Mn2Rh4AlGe (P4/nmm) | r²SCAN | total magnetization per formula unit: 9.17 Bohr magnetons
V4Zn (I4/mmm) | r²SCAN | total magnetization per formula unit: 0.00 Bohr magnetons
VCrGe2 (Cm) | r²SCAN | total magnetization per formula unit: 0.00 Bohr magnetons
Ni2GaO4 (Imma) | r²SCAN (remark: the magnetic order is undecided) | total magnetization per formula unit: 1.00 Bohr magnetons
Rb2Ir3Ge2As (Cmcm) | r²SCAN | total magnetization per formula unit: 0.00 Bohr magnetons
Hg2BeF6 (C2/c) | r2SCAN+rVV10 | total magnetization per formula unit: 0.00 Bohr magnetons
Hf2BBi (P6_3/mmc) | GGA-PBEsol | total magnetization per formula unit: 0.00 Bohr magnetons
Ti3Ag5 (Amm2) | SCAN+rVV10 (remark: another spin order may be lower) | total magnetization per formula unit: 3.43 Bohr magnetons
RbCrSe2 (P-3m1) | HSE06 (remark: another spin order may be lower) | total magnetization per formula unit: 3.0 Bohr magnetons
V2Zr2Se7Te (Pm) | r2SCAN+D3(BJ) (remark: another spin order may be lower) | total magnetization per formula unit: 2.39 Bohr magnetons
Cs3CuPdS4 (Cmcm) | r²SCAN | total magnetization per formula unit: 0.00 Bohr magnetons
W2SiO6 (P2_1/c) | r2SCAN+U | total magnetization per formula unit: 0.00 Bohr magnetons
BeV2O6 (P3_212) | HSE06 | total magnetization per formula unit: 0.00 Bohr magnetons
Cr4C3 (Pm-3m) | r²SCAN | total magnetization per formula unit: 0.00 Bohr magnetons
Ba2Cu3O4Cl2 (I4/mmm) | GGA-PBE | total magnetization per formula unit: 0.75 Bohr magnetons
SrZnAsF (P4/nmm) | r²SCAN | total magnetization per formula unit: 0.00 Bohr magnetons
L12 Fe3Pt (Pm-3m) | LDA | total magnetization per formula unit: 0.00 Bohr magnetons
TiFeCoCu (P4mm) | GGA-PBE (remark: another spin order may be lower) | total magnetization per formula unit: 2.70 Bohr magnetons
Zr2FeN (P6_3/mmc) | r²SCAN | total magnetization per formula unit: 1.22 Bohr magnetons
Pd3Pt4Zn (C2/m) | r²SCAN | total magnetization per formula unit: 0.00 Bohr magnetons
CsLuO2 (P2_1/m) | r2SCAN+rVV10 | total magnetization per formula unit: 0.00 Bohr magnetons
Mg8CoSn2 (C2/m) | r²SCAN | total magnetization per formula unit: 0.00 Bohr magnetons
Lu2Fe3Si (P6_3/mmc) | GGA-PBE | total magnetization per formula unit: 0.00 Bohr magnetons
CoB2N2 (P3m1) | r²SCAN (remark: the magnetic order is undecided) | total magnetization per formula unit: 1.87 Bohr magnetons
YZrFe6B4 (Pmmm) | r²SCAN | total magnetization per formula unit: 9.19 Bohr magnetons
BaEuInNbO6 (F-43m) | r²SCAN | total magnetization per formula unit: 7.0 Bohr magnetons
HfMo3Se8 (P3m1) | HSE06+D3 | total magnetization per formula unit: 0.00 Bohr magnetons
Zn2Re2O7 (Fd-3m) | GGA-PBEsol (remark: another spin order may be lower) | total magnetization per formula unit: 1.36 Bohr magnetons
Cr2GeAsO8 (Imm2) | r²SCAN | total magnetization per formula unit: 0.00 Bohr magnetons
K2VO2N (Cmce) | r2SCAN+rVV10 | total magnetization per formula unit: 0.00 Bohr magnetons
rubidium metaphosphate (RbPO3) (P2_1/c) | r2SCAN+rVV10 | total magnetization per formula unit: 0.00 Bohr magnetons
Ca3Pd4Si4N3 (I4/mmm) | r²SCAN | total magnetization per formula unit: 0.00 Bohr magnetons